First-principles data

lithium yttrium oxide (LiYO2) (Pnma, no. 62) by HSE → calculated band gap E_g 6.35 eV
Ta2Rb3AsS11 (Cc, no. 9), structure relaxed with r2SCAN+rVV10 by r²SCAN with its own U and V → calculated band gap E_g 2.23 eV; vs measured: optical gap 2.21 eV (powder, electronic absorption spectroscopy)
amorphous Zr0.9Si0.1O1.71N0.19 on monolayer WS2 by r²SCAN with hybrid band edges (remark: a learned potential made the glass; this method failed its lab check) → electron tunneling barrier 1.427 eV, hole tunneling barrier 1.63 eV
Mg3VIr4 (P4/mmm) by r²SCAN+SOC → magneto-crystalline anisotropy energy density K_MCA 0.58 MJ/m³, E_MAE 0.42 meV per magnetic atom
tantalum molybdenum silicide (Ta3MoSi2) (Fmm2, no. 42), (110) slab, d_slab = 6.5 Å by LDA → workfunction 4.13 eV
wilhelmkleinite (ZnFe2As2O10H2) by r²SCAN+U → elastic modulus c46 -4.0 GPa
V4NiRu5 (P4/mmm) by r²SCAN → real part of the relative permittivity at 633 nm 7.8, ε_2 at 633 nm 41
W2SeS3 (Pm), interstitial S, in the growth that favours it most by r²SCAN+rVV10 with HSE06 band edges → defect formation enthalpy with the Fermi energy at midgap 3.42 eV
Mn-Cu-Ga compound MnCu6Ga2 (C2/m, no. 12) by r²SCAN → PDOS(E_F) of manganese 3d orbitals per eV per atom of Mn 0.34, PDOS(E_F) of copper 3d orbitals per eV per atom of Cu 0.082, PDOS(E_F) of gallium 4s orbitals per eV per atom of Ga 0.057, PDOS(E_F) of gallium 4p orbitals per eV per atom of Ga 0.40
Ir2HfSi (Cmcm) by r²SCAN → mean Bader basin volume V_Bader of Ir 19.8 Å3, mean Bader basin volume V_Bader of Hf 12.3 Å3, mean Bader basin volume V_Bader of Si 9.4 Å3
Ni-Pd compound NiPd4 (I4/mmm, no. 139) by r²SCAN+SOC → orbital contribution to the Ni magnetic moment with spins oriented along the c axis 0.071 μB, Ni orbital magnetic moment (spin quantization axis along a) 0.067 μB
Ti-Bi compound Ti4Bi3 (I-43d, no. 220) by r²SCAN → Ti–Bi nearest-neighbor distance 2.93 Å
Fe6GaSi (P4/mmm) by r²SCAN → ε_2 at 633 nm 18
sodium lanthanum iridium oxide (NaLa2IrO6) (P21/c, no. 14), (010) slab, O termination above O and La, from the bulk band edges by r²SCAN → conduction band minimum below the vacuum level 4.32 eV
Ca-Ti-Rh compound CaTi4Rh5 (P4/mmm, no. 123) by r²SCAN → r2SCAN Fermi-surface spread of the superconducting gap Δ_k, including any spin-orbit correction 106 %, intrinsic London penetration depth from r²SCAN, with any correction for spin-orbit coupling 95 nm, intrinsic coherence length ξ_0 (r²SCAN, SOC-corrected where applicable) 16 nm, λ × mean-squared phonon energy 192.2 meV², logarithmic average phonon frequency ω_log in r2SCAN, including any spin-orbit correction 9.1 meV
lanthanum silver oxide (LaAgO3) (Ama2, no. 40) by revPBE0 → lowest zone-centre optic mode frequency (negative when imaginary) 100.6 cm-1
PbMgSSe (P-6m2, no. 187) by r²SCAN+rVV10 → hole effective mass m_h* harmonically averaged over directions 0.343 mₑ
Ni-Cu-Sn compound Ni2Cu7Sn3 (Imm2, no. 44) by r²SCAN → mean density of states in a window of roughly ±0.4 eV centred on E_F 0.344 states/eV per atom
MgZrB2O6 (R-3, no. 148) by r²SCAN → heat of formation -3.04 eV atom⁻¹
Ti-Ru-Co-Ni compound Ti4RuCo4Ni (P4/mmm, no. 123) by LDA → mean density of states in a window of roughly ±0.2 eV centred on E_F 0.945 states/eV per atom
2H-tin disulfide (P-3m1, no. 164) by r²SCAN+rVV10 → in-plane (ab) electron effective mass 0.37 mₑ, m_e*[001] 0.93 mₑ
titanium(IV) nitrate (P21/c, no. 14), (011) slab by r²SCAN+rVV10 → surface ionization energy 9.04 eV
strontium gold silicide (Sr2AuSi2) (C2/m, no. 12) by r²SCAN → Im ε_inter at ħω = 3 eV 11, Im ε_inter at ħω = 5 eV 6.4
NiBiSb (Pmn21) by r²SCAN → PDOS(E_F) of nickel 3d orbitals per eV per atom of Ni 0.47, PDOS(E_F) of bismuth 6s orbitals per eV per atom of Bi 0.048, PDOS(E_F) of bismuth 6p orbitals per eV per atom of Bi 0.34, PDOS(E_F) of antimony 5s orbitals per eV per atom of Sb 0.061, PDOS(E_F) of antimony 5p orbitals per eV per atom of Sb 0.40